r²SCAN+rVV10 run on C6H10CdN4O8S2 (P21/c) finished: center-to-center distance between adjacent layers in the bulk = 8.58 angstrom, shortest interatomic distance between layers = 2.12 angstrom